Calculated properties

C2H8Cl2CuN4(100) surface (#15), outermost layer H, subsurface H, C, H, H and H, from the bulk band edges / HSE06 hybrid DFT / VBM depth below vacuum 6.17 eV
InCrSeF2 (P4/mmm) / r2SCAN meta-GGA / product of resistivity and electron mean free path along the least favourable axis 40.6 ×10⁻¹⁶ Ω m² / spin polarization of the current 7 %
C7H15F6N2O2P (#4) / r2SCAN+rVV10 shifted to the HSE06 gap / n at 589 nm along the indicatrix axis 18° from the crystallographic c axis 1.52 / index of refraction along b at a wavelength of 589 nm 1.52 / n (λ = 589 nm, E at 33° to a) 1.59
VMo2B2 (#127) / r2SCAN meta-GGA / abs. cross section per particle volume (small sphere in water, 400–700 nm) 12 μm²/μm³ / abs. cross section per particle volume (small sphere in water, 700–1350 nm) 4.2 μm²/μm³
CaNiZnSi2 (#119) / PET-OMat-S (machine-learned potential) / lowest zone-center optical phonon frequency (negative if imaginary) 116.7 cm⁻¹
AgZnVO4 (#82), vanadium on the zinc site / r2SCAN with HSE06 band edges (remark: further charges may be stable) / number of unpaired electrons in the +3 charge state 0.00 / number of unpaired electrons in the +2 charge state 1 / number of unpaired electrons in the +1 charge state 2 / number of unpaired electrons in the 0 charge state 3
LaCu0.75Rh0.25Ge2 (Cmcm), random alloy / r2SCAN meta-GGA / mean nearest-neighbour Cu–Ge distance 2.47 Å / mean nearest-neighbour Rh–Ge distance 2.47 Å
Pd7CuP2 (#139) / r2SCAN meta-GGA / average Bader charge of Pd -0.06 e / average Bader charge of Cu 0.29 e / average Bader charge of P 0.07 e